Computed values

Compound & Symmetry & Theory & Result \\
\hline
ZnRh4Hf2Sc & R-3m, No. 166 & r2SCAN meta-GGA & energy above hull 20 meV/atom; cohesive energy 5.93 eV/atom; states at Fermi level 0.59 per eV per atom; unenhanced Sommerfeld coefficient 11.12 mJ/(mol K²); density 11.39 g/cm³; formation energy with spin-orbit coupling -0.939 eV/atom \\
Sc3Rh2Ga4 & C2/m & r2SCAN meta-GGA & energy above hull 40 meV/atom; cohesive energy 4.66 eV/atom; states at Fermi level 0.50 per eV per atom; unenhanced Sommerfeld coefficient 10.62 mJ/(mol K²); density 6.74 g/cm³ \\